| formula | symmetry | method | absorption of a small sphere in water (400 to 700 nm) [μm²/μm³] | absorption of a small sphere in water (700 to 1350 nm) [μm²/μm³] |
|---|---|---|---|---|
| YAg8Zn4 | I4/mmm, #139 | r2SCAN | 25 | 2.4 |
| La5CoBi2 | Pbam | r²SCAN+rVV10 | 15 | 7.5 |
| Nb3PdAg | I4mm, #107 | r2SCAN | 10 | 3.8 |
| Sc3Ru3SiSb2 | P-62m, #189 | r2SCAN | 12 | 5.0 |
| Y6AuZn5 | Cmmm, #65 | r2SCAN | 17 | 7.5 |
| Ag4Zn5 | I4/mmm, #139 | r2SCAN | 15 | 2.0 |
| SrZn3As3 | P63/m, #176 | r²SCAN+rVV10 | 4.6 | 13 |
| SrNiCuSi2 | I-4m2, #119 | r2SCAN | 21 | 9.4 |